First-principles data

DFT-PBEsol predicts that delafossite LaCuO2 (space group R-3m) has a volume of the unit cell (hexagonal axes, Z = 3) of 213.5 Å³ and a volume per atom of 17.79 Å³.

SCAN predicts that orthorhombic BaV₂O₆·H₂O (space group P2₁2₁2₁) has a cell volume V of 644.6 Å³ and a number of atoms in the cell of 48.

r²SCAN+rVV10 gives tetragonal LiScGeS₄ (space group P4₁22) a unit cell volume (Z = 4) of 549.9 Å³.

PET-OMat-S (machine-learned potential) gives monoclinic Sn₄AsI₅ (space group C2/m) a cell volume (20 atoms) of 785.3 Å³.

DFT (r2SCAN) gives Mg3Al2O6 (space group R3m) a cell volume (hexagonal axes, Z = 3) of 344.1 Å³.

DFT (r2SCAN) gives tetragonal K₂PtH₄ (space group P4₂/mnm) a unit cell volume of 252.7 Å³ and a number of atoms in the cell of 14.

DFT-PBEsol predicts that Cu3Au-type CdPt₃ has a unit cell volume (4 atoms) of 63.10 Å³ and a volume per atom of 15.77 Å³.

BEEF-vdW predicts that monoclinic MgVSi₂O₆ (space group C2/c) has a unit cell volume of 457.2 Å³, a number of formula units Z of 4 and a volume per atom of 11.43 Å³.